DFT-r2SCAN run on BaSb4O6 (P4/mmm) finished: index of refraction n for 193 nm light = 1.867, k at 193 nm = 1.677